With DFT-r2SCAN, we obtain for KLu3F10 (space group P63mc) a Lu–F nearest-neighbor distance of 2.16 Å and a K–F nearest-neighbor distance of 2.69 Å.
With DFT-PBEsol, we obtain for ScNa2CsCl6 (space group R3, #146) a lowest zone-centre optic mode frequency (negative when imaginary) of 28.27 cm⁻¹, an average ε_∞ of 2.825, a polarization-averaged long-wavelength refractive index of 1.681 and a birefringence n_∥ − n_⊥ relative to the optic axis of -0.006.